{"formula": "cubic yttria", "sg": "Ia-3", "case": "complex of an Y monovacancy and a Zr substitutional on Y", "xc": "PBE0", "remark": "the host may rearrange around Zr_Y–v_Y(+2); the host may rearrange around v_Y(+1)", "complex binding energy for (Zr_{Y}-V_{Y})^{2+} formed from Zr_{Y}^{1+} + V_{Y}^{1+} (positive if bound) [eV]": 0.12}
{"formula": "IGZO (InGaZnO4)", "sg": "P2/m", "case": "complex of a Zn-on-Ga antisite defect and a N substitutional on O, compositionally ordered alloy", "xc": "HSE", "complex binding energy for (N_{O}-Zn_{Ga})^{1-} formed from N_{O}^{0} + Zn_{Ga}^{1-} (positive if bound) [eV]": -0.15, "complex binding energy for (N_{O}-Zn_{Ga})^{2-} formed from N_{O}^{1-} + Zn_{Ga}^{1-} (positive if bound) [eV]": -0.65}